DFT results

Mn$_{6}$Co$_{5}$Ge (space group Cmmm, orthorhombic) by GGA-PBEsol → unit cell volume 276.5 Å³, number of atoms in the cell 24, volume per atom 11.52 Å³
Na6OTe2 (space group P-3m1) by SevenNet-l3i5+D3(BJ) (machine-learned potential) → unit cell volume (9 atoms) 200.5 Å³
TaSn$_{2}$ (space group Fddd, orthorhombic) by GGA-PBE → unit cell volume (Z = 16) 1092 Å³, volume per atom 22.74 Å³
BaAuNiGa (space group R3m, rhombohedral) by LDA → unit cell volume (hexagonal axes) 265.6 Å³, number of formula units Z 3
Be$_{2}$Cd$_{2}$SeS$_{3}$ (space group Pm, monoclinic) by r²SCAN → unit cell volume 159.8 Å³, number of atoms in the cell 8
VPt$_{2}$Si$_{3}$ (space group Pmc2$_{1}$, orthorhombic) by GGA-PBE → unit cell volume (Z = 2) 174.5 Å³
BeCo4O5 (space group I-4m2) by r2SCAN+U → unit cell volume 213.8 Å³, number of formula units Z 2, volume per atom 10.69 Å³
Sc$_{2}$WN$_{4}$ (space group Pnma, orthorhombic) by r2SCAN+rVV10 → unit cell volume (Z = 4) 362.3 Å³
RbCoO$_{2}$ (space group Cmcm, orthorhombic) by r2SCAN+rVV10 → unit cell volume (16 atoms) 302.6 Å³
Zr2TeSe (space group Amm2) by LDA → unit cell volume (24 atoms) 507.3 Å³
BiSbSe2Te (space group R3m) by PBE+D3(BJ) → unit cell volume (hexagonal axes) 433.3 Å³, number of formula units Z 3, volume per atom 28.89 Å³
In2AuGaP4 (space group Pmm2) by GGA-PBEsol → unit cell volume (8 atoms) 182.2 Å³
Cs2PtTeO6 (space group P-3m1) by revTPSS → unit cell volume 198.1 Å³, number of formula units Z 1
MgPb$_{3}$Sn$_{2}$S$_{6}$ (space group P3m1, trigonal) by r²SCAN → unit cell volume 293.0 Å³, number of formula units Z 1
Sr3Pr4O9 (space group P-3m1) by r²SCAN → unit cell volume (Z = 1) 265.6 Å³
C15 TiCo$_{2}$ by HSE → unit cell volume (24 atoms) 280.3 Å³, volume per atom 11.68 Å³
Ga$_{4}$As$_{3}$Sb (space group R3m, rhombohedral) by MS-B86bl → unit cell volume (hexagonal axes) 593.0 Å³, number of atoms in the cell 24
PtAuO$_{2}$ (space group P2/m, monoclinic) by MACE-MPA-0 (machine-learned potential) → unit cell volume (8 atoms) 120.0 Å³, volume per atom 15.00 Å³
BaPdInGa (space group R3m, rhombohedral) by WC → unit cell volume (hexagonal axes) 315.0 Å³, number of formula units Z 3, volume per atom 26.25 Å³
2H-copper aluminum oxide by CHGNet 0.3.0 (machine-learned potential) → unit cell volume (Z = 2) 81.67 Å³
In$_{2}$RuO$_{5}$ (space group P-1, triclinic) by r²SCAN → unit cell volume (16 atoms) 199.0 Å³, volume per atom 12.44 Å³
TlCu$_{2}$SnF$_{8}$ (space group P-1, triclinic) by r2SCAN+U → unit cell volume 383.0 Å³, number of atoms in the cell 24
NbOs$_{3}$ (space group Pm-3m, cubic) by r²SCAN → unit cell volume 59.61 Å³, number of formula units Z 1, volume per atom 14.90 Å³
hafnium germanate (HfGeO$_{4}$) (space group F222, orthorhombic) by MACE-MPA-0 (machine-learned potential) → unit cell volume (Z = 4) 302.7 Å³
LaIr$_{3}$Rh$_{2}$ (space group Cmmm, orthorhombic) by MACE-MPA-0 (machine-learned potential) → unit cell volume 215.7 Å³, number of formula units Z 2, volume per atom 17.97 Å³
CsKO8BrCl (space group R3m) by vdW-DF → unit cell volume (hexagonal axes) 670.8 Å³, number of atoms in the cell 36
Ge$_{2}$Sc$_{2}$SeTe$_{4}$ (space group Cm, monoclinic) by GGA-PBEsol → unit cell volume 484.4 Å³, number of atoms in the cell 18
Ba$_{2}$SrCaTi$_{4}$O$_{12}$ (space group Imm2, orthorhombic) by MACE-MPA-0 (machine-learned potential) → unit cell volume 511.1 Å³, number of atoms in the cell 40
K3SnSe3 (space group P21/c) by r2SCAN+rVV10 → unit cell volume 919.2 Å³, number of formula units Z 4, volume per atom 32.83 Å³
hcp copper by LDA → unit cell volume (2 atoms) 21.68 Å³
Cu$_{2}$BeSiTe$_{4}$ (space group I-4, tetragonal) by HSE → unit cell volume (Z = 2) 402.6 Å³, volume per atom 25.16 Å³
nickel dioxide (NiO$_{2}$) (space group Pnnm, orthorhombic) by r²SCAN → unit cell volume 51.12 Å³, number of atoms in the cell 6, volume per atom 8.520 Å³